Calculated properties

NaAgPtF6 in P-31c / hybrid DFT (HSE06) / theoretical band gap 3.57 eV
HgZnSe2 in Pmn21 / r²SCAN+rVV10 / highest phonon frequency 229 cm-1 / highest longitudinal phonon frequency at gamma 229 cm-1 / mean phonon frequency 127 cm-1 / Debye temperature of the mean phonon frequency 243 K / widest phonon gap 0 cm-1 / zero point energy 23.6 meV/atom
InI in Cmcm / r²SCAN+rVV10 / energy above hull 0.0 meV/atom / cohesive energy 2.57 eV/atom / density 5.58 g/cm³ / formation energy with spin-orbit coupling -0.505 eV/atom [observed: cohesive energy 2.35 eV per atom, density 5.39 g/cm³ (orthorhombic, calculated from crystal structure), formation enthalpy -0.601 eV/atom (298 K)]
YOF in Pnma / DFT (r2SCAN) (remark: without LO-TO splitting) / top optical phonon 586 cm⁻¹
Ag2InTe3 in Cc / r²SCAN+rVV10 / energy of formation -0.18 eV per atom
Sb8Te9 in R-3m, holes in the valence band / HSE06 + spin-orbit coupling / Seebeck coefficient at 900 K (doping 1e+20 per cm³) 70 μV/K
α-GeSe, temperature: 300, bands: hse06, carriers: holes, doping: 19 / perturbation theory (r²SCAN) / electronic permittivity, as AMSET was given it 12.1
Cs2OsCl5F in I4mm / r²SCAN+rVV10 / field gradient Vzz (Cs) -3.52 ×10²¹ V/m² / field gradient's asymmetry (Cs) 0.98 / quadrupole coupling size (Cs) 0.292 MHz / highest NQR line (Cs) 0.056 MHz / field gradient Vzz (F) 12.7 ×10²¹ V/m² / field gradient's asymmetry (F) 0.00
Mg3HgS4 in P-43m, +3% biaxial strain in the (110) plane / hybrid DFT (HSE06) / theoretical band gap 2.67 eV
Ca2Rh2Cd in Immm / DFT (r2SCAN) / states at the Fermi level 0.57 per eV per atom
V2AlC in R3m / DFT (r2SCAN) / resistivity rise at 300 K 0.46 % per K / resistivity at 77 K 1.1 μΩ cm / resistivity of 8nm wire along best of three axes at 300 K 21 μΩ cm / current weighted mean free path at 300 K 6.8 nm / Drude lifetime at 300 K 15 fs / electronic thermal conductivity by Wiedemann Franz at 300 K 39 W/(m K)
BaReH9 in Cmcm / r²SCAN shifted to the HSE06 gap / refractive index at long wavelengths 1.92 / electronic permittivity 3.69 / refractive index at 589 nm 1.96 / birefringence at long wavelengths 0.039 / birefringence at 589 nm 0.043 / Abbe number 34